DFT results

With r²SCAN+DMFT at 600 K with a fixed double counting, paramagnetic, we obtain for Ga5AuTi6 (space group #71) a paramagnet's gap by DMFT of 0.0 eV, a mass enhancement by DMFT of 1.32, an electronic heat capacity coefficient γ by DMFT, per formula unit of 28.9 mJ/(mol K²), an instantaneous local moment by DMFT of 1.615 μB and a lasting local moment by DMFT of 0.27 μB.
With r²SCAN+DMFT at 600 K with a fixed double counting, paramagnetic, we obtain for Al2V5C3 (space group #166) a paramagnet's gap by DMFT of 0.0 eV, a mass enhancement by DMFT of 1.19, an electronic heat capacity coefficient γ by DMFT, per formula unit of 14.1 mJ/(mol K²), a largest instantaneous local moment along one axis by DMFT of 1.77 μB and a paramagnet's largest lasting local moment along one axis by DMFT of 0.12 μB.
With PBEsol+DMFT at 600 K with a fixed double counting, paramagnetic, we obtain for CoFe8 (space group #139) a paramagnet's gap by DMFT of 0.0 eV, a largest instantaneous local moment along one axis by DMFT of 2.47 μB and a paramagnet's largest lasting local moment along one axis by DMFT of 2.00 μB.
Calculations on Mn2TaTiGe2 (space group #189) (double counting: fixed, bands: r2scan, kelvin: 600) with r²SCAN+DMFT at 600 K with a fixed double counting, paramagnetic yield a paramagnet's gap by DMFT of 0.0 eV, a paramagnet's largest lasting local moment along one axis by DMFT of 1.09 μB and a largest instantaneous local moment along one axis by DMFT of 2.26 μB.